Calculations on CuAuGa2Se4 in I-42m with r2SCAN meta-GGA yield a colour CIELAB (L*) of 58, a colour CIELAB (a*) of 3, a colour CIELAB (b*) of -2 and a colour CIELAB (C*) of 4.
With r2SCAN meta-GGA, we obtain for Sr2Cu4GeAs3 in P-4m2, #115 a colour CIELAB (L*) of 64, a colour CIELAB (a*) of 9, a colour CIELAB (b*) of -3 and a colour CIELAB (C*) of 9.
Calculations on Sc2MgPd4Sn in R-3m, #166 with r2SCAN meta-GGA yield a colour CIELAB (L*) of 67, a colour CIELAB (a*) of 10, a colour CIELAB (b*) of 2 and a colour CIELAB (C*) of 10.
Calculations on MnFe in P4/nmm, #129 with r2SCAN meta-GGA yield a colour CIELAB (L*) of 81, a colour CIELAB (a*) of -4, a colour CIELAB (b*) of 1 and a colour CIELAB (C*) of 4.
Calculations on BaLa2Cu6 in P6/mmm, #191 with r2SCAN meta-GGA yield a colour CIELAB (L*) of 76, a colour CIELAB (a*) of 12, a colour CIELAB (b*) of 2 and a colour CIELAB (C*) of 12.
With r2SCAN meta-GGA, we obtain for Ba2Cu5Si4 in C2/m, #12 a colour CIELAB (L*) of 75, a colour CIELAB (a*) of 1, a colour CIELAB (b*) of 5 and a colour CIELAB (C*) of 5.
With r2SCAN meta-GGA, we obtain for Mg4PdZn3 in P4/mmm, #123 a colour CIELAB (L*) of 93, a colour CIELAB (a*) of 0.00, a colour CIELAB (b*) of 3 and a colour CIELAB (C*) of 3.
Calculations on ScGeTe3 in P2_1/m, #11 with r2SCAN+rVV10 yield a colour CIELAB (L*) of 72, a colour CIELAB (a*) of -1, a colour CIELAB (b*) of -2 and a colour CIELAB (C*) of 2.